First-principles data

Calculations on L12 Pt3Ag (+1% uniaxial strain along [110]) with HSE yield a mean Fermi velocity ⟨vF⟩ of 6.758 10⁵ m/s.